{"formula": "ScMn2Co9", "sg": "R-3m", "xc": "r²SCAN", "magnetic moment per formula unit [μB]": 22.93}
{"formula": "MgRu₂Sb", "sg": "Fm3̄m", "xc": "r2SCAN+rVV10", "net magnetic moment [μB per formula unit]": 0.00}
{"formula": "CdAs₂Te₂", "sg": "C222₁", "xc": "r²SCAN", "total magnetic moment per formula unit [μB]": 0.00}
{"formula": "CrNbO₄ (chromium niobate)", "sg": "Cmmm", "xc": "LAK", "remark": "other calculations of this phase find no net moment", "total magnetic moment [μB/formula unit]": 3.0}